{"compound": "Mg3Cu2Zn2P4", "space_group": "P-3m1", "method": "HSE06 with spin–orbit coupling", "S_a (undoped, 300 K) [uV/K]": 70, "S_a (undoped, 600 K) [uV/K]": 63, "S_a (undoped, 900 K) [uV/K]": 57, "Seebeck coefficient S_c of the undoped material at 300 K [uV/K]": -435, "Seebeck coefficient S_c of the undoped material at 600 K [uV/K]": -340, "Seebeck coefficient S_c of the undoped material at 900 K [uV/K]": -312}
{"compound": "ordered Mg₀.₂Zn₀.₈O", "space_group": "P3m1, no. 156", "method": "r2SCAN with spin–orbit coupling", "S_a (undoped, 900 K) [uV/K]": -619}
{"compound": "RhAsS₄", "space_group": "C2/m, no. 12", "method": "HSE06 with spin–orbit coupling", "S (undoped, 900 K) [uV/K]": 72}
{"compound": "AuAsSe", "space_group": "Pca2₁, no. 29", "method": "r2SCAN with spin–orbit coupling", "remark": "The undoped crystal's own electrons and holes change the coefficient by 10 μV/K or more up to 10¹⁹ per cm³ at 600 K and up to 10¹⁹ at 900 K, and the second set's often at heavier doping and lower temperature too. Those values, of which some even have their sign reversed, hang on the gap, and on giving electrons and holes the same relaxation time. r2SCAN usually makes a gap too narrow. HSE06 gives these bands a gap of 0.71 eV", "Seebeck coefficient S_c of the undoped material at 300 K [uV/K]": -372, "Seebeck coefficient S_c of the undoped material at 600 K [uV/K]": -202, "Seebeck coefficient S_c of the undoped material at 900 K [uV/K]": -136}
{"compound": "AlTe", "space_group": "P6₃/mmc, no. 194", "method": "r2SCAN with spin–orbit coupling", "remark": "The undoped crystal's own electrons and holes change the coefficient by 10 μV/K or more up to 10¹⁸ per cm³ at 900 K, and the second set's often at heavier doping and lower temperature too. Those values hang on the gap, and on giving electrons and holes the same relaxation time. r2SCAN usually makes a gap too narrow. HSE06 gives these bands a gap of 1.38 eV", "S_a (undoped, 600 K) [uV/K]": -596, "S_a (undoped, 900 K) [uV/K]": -438, "Seebeck coefficient S_c of the undoped material at 600 K [uV/K]": 520}
{"compound": "Mg₂Ge₂As₃P", "space_group": "C2, no. 5", "method": "r2SCAN with spin–orbit coupling", "S (undoped, 900 K) [uV/K]": -160}
{"compound": "MgBi₂S₄", "space_group": "C2/m, no. 12", "method": "HSE06 with spin–orbit coupling", "undoped thermopower at 900 K with ∇T along the direction of best electrical conduction [uV/K]": -614}
{"compound": "Sn₂BaO₃", "space_group": "Imma, no. 74", "method": "HSE06 with spin–orbit coupling", "S (undoped, 600 K) [uV/K]": -157, "S (undoped, 900 K) [uV/K]": -104}
{"compound": "monoclinic SiAs", "method": "r2SCAN with spin–orbit coupling", "remark": "The undoped crystal's own electrons and holes change the coefficient by 10 μV/K or more up to 10¹⁸ per cm³ at 900 K, and the second set's often at heavier doping and lower temperature too. Those values hang on the gap, and on giving electrons and holes the same relaxation time. r2SCAN usually makes a gap too narrow. HSE06 gives these bands a gap of 1.52 eV", "S (undoped, 600 K) [uV/K]": -260, "S (undoped, 900 K) [uV/K]": -186}
{"compound": "SnCaSr", "space_group": "Pnma, no. 62", "method": "HSE06 with spin–orbit coupling", "Seebeck coefficient S_c of the undoped material at 300 K [uV/K]": -512, "Seebeck coefficient S_c of the undoped material at 600 K [uV/K]": -451, "Seebeck coefficient S_c of the undoped material at 900 K [uV/K]": -413}
{"compound": "wurtzite GaSb", "method": "HSE06 with spin–orbit coupling", "S (undoped, 300 K) [uV/K]": -228, "S (undoped, 600 K) [uV/K]": -237, "S (undoped, 900 K) [uV/K]": -214}
{"compound": "CdSnSbP", "space_group": "Cc", "method": "HSE06 with spin–orbit coupling", "S (undoped, 300 K) [uV/K]": -605, "S (undoped, 600 K) [uV/K]": -337, "S (undoped, 900 K) [uV/K]": -229}
{"compound": "BeHgTe₂", "space_group": "Cm, no. 8", "method": "r2SCAN with spin–orbit coupling", "remark": "The undoped crystal's own electrons and holes change the coefficient by 10 μV/K or more up to 10¹⁸ per cm³ at 900 K, and the second set's often at heavier doping and lower temperature too. Those values hang on the gap, and on giving electrons and holes the same relaxation time. r2SCAN usually makes a gap too narrow. HSE06 gives these bands a gap of 1.37 eV", "undoped thermopower at 600 K with ∇T along the direction of best electrical conduction [uV/K]": 341, "undoped thermopower at 900 K with ∇T along the direction of best electrical conduction [uV/K]": 188, "intrinsic Seebeck coefficient along the second most conductive axis at 600 K [uV/K]": -574, "intrinsic Seebeck coefficient along the second most conductive axis at 900 K [uV/K]": -444, "Seebeck coefficient S of the undoped material at 600 K along the principal axis of lowest conductivity [uV/K]": 135, "Seebeck coefficient S of the undoped material at 900 K along the principal axis of lowest conductivity [uV/K]": 136}
{"compound": "GaBeCuSe₃", "space_group": "Cm, no. 8", "method": "HSE06 with spin–orbit coupling", "S (undoped, 900 K) [uV/K]": -486}
{"compound": "kesterite-type ZnCu₂GeTe₄", "method": "r2SCAN with spin–orbit coupling", "remark": "The undoped crystal's own electrons and holes change the coefficient by 10 μV/K or more up to 10²⁰ per cm³ at 300 K, up to 10²⁰ at 600 K and up to 10²⁰ at 900 K, and the second set's often at heavier doping and lower temperature too. Those values, of which some even have their sign reversed, hang on the overlap, and on giving electrons and holes the same relaxation time. r2SCAN can close a real gap. HSE06 gives these bands a gap of 0.37 eV", "S_a (undoped, 300 K) [uV/K]": -18, "S_a (undoped, 600 K) [uV/K]": -24, "S_a (undoped, 900 K) [uV/K]": -21, "Seebeck coefficient S_c of the undoped material at 300 K [uV/K]": -6, "Seebeck coefficient S_c of the undoped material at 600 K [uV/K]": 6, "Seebeck coefficient S_c of the undoped material at 900 K [uV/K]": 31}
{"compound": "PdBaAs₂", "space_group": "Cmcm, no. 63", "method": "HSE06 with spin–orbit coupling", "S_a (undoped, 300 K) [uV/K]": 14, "S_a (undoped, 600 K) [uV/K]": 29, "S_a (undoped, 900 K) [uV/K]": 31, "intrinsic Seebeck coefficient along the b axis at 300 K [uV/K]": -6, "intrinsic Seebeck coefficient along the b axis at 600 K [uV/K]": -6, "intrinsic Seebeck coefficient along the b axis at 900 K [uV/K]": -4}
{"compound": "BiTeCl", "space_group": "P63mc", "method": "HSE06 with spin–orbit coupling", "S_a (undoped, 600 K) [uV/K]": -410, "S_a (undoped, 900 K) [uV/K]": -322, "Seebeck coefficient S_c of the undoped material at 600 K [uV/K]": 309, "Seebeck coefficient S_c of the undoped material at 900 K [uV/K]": 265}
{"compound": "Al2Te5", "space_group": "C2/m", "method": "HSE06 with spin–orbit coupling", "S (undoped, 900 K) [uV/K]": -166}
{"compound": "CdHg₂Te₂S", "space_group": "Cmc2₁, no. 36", "method": "HSE06 with spin–orbit coupling", "Seebeck coefficient S_c of the undoped material at 300 K [uV/K]": -717, "Seebeck coefficient S_c of the undoped material at 600 K [uV/K]": -348, "Seebeck coefficient S_c of the undoped material at 900 K [uV/K]": -232}
{"compound": "Ag2SiO3", "space_group": "P212121", "method": "r2SCAN with spin–orbit coupling", "remark": "The undoped crystal's own electrons and holes change the coefficient by 10 μV/K or more up to 10¹⁹ per cm³ at 900 K, and the second set's often at heavier doping and lower temperature too. Those values, of which some even have their sign reversed, hang on the gap, and on giving electrons and holes the same relaxation time. r2SCAN usually makes a gap too narrow. HSE06 gives these bands a gap of 2.00 eV", "S (undoped, 600 K) [uV/K]": -689, "S (undoped, 900 K) [uV/K]": -513}
{"compound": "Ba2TiSe3S", "space_group": "Immm", "method": "HSE06 with spin–orbit coupling", "S_a (undoped, 300 K) [uV/K]": -546, "S_a (undoped, 600 K) [uV/K]": -275, "S_a (undoped, 900 K) [uV/K]": -190, "intrinsic Seebeck coefficient along the b axis at 300 K [uV/K]": -417, "intrinsic Seebeck coefficient along the b axis at 600 K [uV/K]": -203, "intrinsic Seebeck coefficient along the b axis at 900 K [uV/K]": -140}
{"compound": "Ga₂CuAsS₂", "space_group": "I4̄m2, no. 119", "method": "r2SCAN with spin–orbit coupling", "remark": "The undoped crystal's own electrons and holes change the coefficient by 10 μV/K or more up to 10¹⁹ per cm³ at 600 K and up to 10¹⁹ at 900 K, and the second set's often at heavier doping and lower temperature too. Those values, of which some even have their sign reversed, hang on the gap, and on giving electrons and holes the same relaxation time. r2SCAN usually makes a gap too narrow. HSE06 gives these bands a gap of 1.14 eV", "S (undoped, 300 K) [uV/K]": -420, "S (undoped, 600 K) [uV/K]": -204, "S (undoped, 900 K) [uV/K]": -138}
{"compound": "IrNdSi₃", "space_group": "I4mm, no. 107", "method": "HSE06", "S (undoped, 300 K) [uV/K]": 4, "S (undoped, 600 K) [uV/K]": 7, "S (undoped, 900 K) [uV/K]": 8}
{"compound": "chalcopyrite AgGaSe2", "space_group": "I-42d", "method": "HSE06 with spin–orbit coupling", "S (undoped, 900 K) [uV/K]": -564}